Calculated properties

ordered Ta<sub>2.5</sub>Nb<sub>0.5</sub>Rh (space group P-4m2), neutral missing Ta atom (v<sub>Ta</sub>) (site 1 of 2), supercell size: 32 atoms, reference: pure elements
functional: HSE06
remark: doubtful: it includes the strain energy of another functional's geometry
formation energy: 3.85 eV